Simulation summary

crystal & symmetry & functional & ΔE$_{hull}$ [meV atom⁻¹] & cohesive energy (E$_{coh}$) [eV atom⁻¹] & total density of states (TDOS) at E$_{F}$ [per eV per atom] & unrenormalised electronic heat capacity coefficient [mJ/(mol K²)] & mass per unit volume [g/cm3] \\
\hline
Sc$_{3}$AgGa$_{5}$ & P$\bar{6}$2m & DFT-r2SCAN & 0.0 & 3.82 & 0.45 & 9.54 & 6.13 \\
Ca$_{2}$Pd$_{3}$P$_{3}$ & Immm & DFT-r2SCAN & 0.0 & 4.35 & 0.26 & 4.88 & 5.74 \\